Simulation summary

1. Ca2OsH6 (Fm-3m): DFT-PBEsol cell volume V 366.4 Å³, number of atoms in the cell 36